First-principles data

compound, symmetry, functional, volume of the conventional unit cell [Å³], number of formula units Z
AlInPSb, P3m1, PET-OMAD-S (machine-learned potential), 107.1, 1